Calculated properties

Q: What does r2SCAN give for triclinic ordered CuIn₀.₄Al₀.₆O₂ (No. 2)?
A: The calculated smallest direct band-gap energy E_g,dir is 1.62 eV.

Task: estimate the r2SCAN result for orthorhombic BaLaBiSeS₃ (No. 62).
Answer: calculated smallest direct band-gap energy E_g,dir 2.18 eV

Task: estimate the HSE06 result for SiClF2 (P-1).
Answer: calculated smallest direct band-gap energy E_g,dir 2.87 eV

Q: What does HSE06 give for tetragonal Sr₂H₂IBr (No. 99)?
A: The calculated smallest direct band-gap energy E_g,dir is 4.63 eV.

Task: estimate the HSE06 result for monoclinic Li₄Fe₆O₁₁ (No. 5).
Answer: calculated smallest direct band-gap energy E_g,dir 4.28 eV and D_calc 3.61 g/cm^3

Q: What does r2SCAN+rVV10 give for monoclinic Na₂BeSnSe₄ (No. 5)?
A: The calculated smallest direct band-gap energy E_g,dir is 2.11 eV.

Task: estimate the HSE06 result for tetragonal lithium calcium germanate (No. 121).
Answer: calculated smallest direct band-gap energy E_g,dir 6.18 eV

Task: estimate the HSE06 result for orthorhombic YCuMgS₃ (No. 63).
Answer: calculated smallest direct band-gap energy E_g,dir 2.31 eV, D_calc 4.18 g/cm^3 and decomposition energy (negative if stable) 63 meV atom⁻¹

Q: What does HSE06 give for triclinic GaTaF₆ (No. 2)?
A: The calculated smallest direct band-gap energy E_g,dir is 1.84 eV.

Q: What does HSE06 give for CsRbCd2I6 (P63/mmc)?
A: The calculated smallest direct band-gap energy E_g,dir is 1.94 eV.

Q: What does r2SCAN+rVV10 give for monoclinic NaAgHgO₂ (No. 9)?
A: The calculated smallest direct band-gap energy E_g,dir is 1.21 eV.

Task: estimate the HSE06 result for Rb2WNF5 (Cm).
Answer: calculated smallest direct band-gap energy E_g,dir 4.82 eV

Q: What does HSE06 give for tetragonal CeBi₂O₄Se (No. 123)?
A: The calculated smallest direct band-gap energy E_g,dir is 1.50 eV.

Q: What does r2SCAN+rVV10 give for hexagonal dipotassium diselenide (No. 194)?
A: The calculated smallest direct band-gap energy E_g,dir is 1.25 eV.

Task: estimate the HSE06 result for cubic beryllium sulfate (No. 216).
Answer: calculated smallest direct band-gap energy E_g,dir 7.89 eV

Task: estimate the r2SCAN result for orthorhombic CsInBr₂ (No. 63).
Answer: calculated smallest direct band-gap energy E_g,dir 3.15 eV

Task: estimate the HSE06 result for tetragonal CsAgCl₂ (No. 129).
Answer: calculated smallest direct band-gap energy E_g,dir 3.99 eV and D_calc 3.96 g/cm^3

Task: estimate the r2SCAN result for Cr2SeS (C2).
Answer: calculated smallest direct band-gap energy E_g,dir 0.26 eV

Q: What does HSE06 give for rhombohedral perovskite rubidium germanium bromide?
A: The calculated smallest direct band-gap energy E_g,dir is 1.83 eV.

Q: What does PBE give for tetragonal Mg₂SiS₄ (No. 121)?
A: The calculated smallest direct band-gap energy E_g,dir is 3.82 eV.

Task: estimate the PBE result for Zn2Sc2(CN2)5 (P-1).
Answer: calculated smallest direct band-gap energy E_g,dir 3.03 eV

Task: estimate the HSE06 result for Li2ZnGeS4 (I-4).
Answer: calculated smallest direct band-gap energy E_g,dir 4.01 eV, D_calc 2.88 g/cm^3 and decomposition energy (negative if stable) -23 meV atom⁻¹
Experiment gives Li2ZnGeS4 (α, orthorhombic) a density of 2.922 g/cm³ (calculated from X-ray cell). Experiment gives Li2ZnGeS4 (β, monoclinic, Pc) a band gap of 3.49 eV.

Q: What does HSE06 give for orthorhombic BaGa₂Se₄ (No. 66)?
A: The calculated smallest direct band-gap energy E_g,dir is 2.92 eV.

Task: estimate the HSEsol result for orthorhombic K₂CaCdAs₂ (No. 72).
Answer: calculated smallest direct band-gap energy E_g,dir 1.58 eV, D_calc 3.57 g/cm^3 and decomposition energy (negative if stable) 35 meV atom⁻¹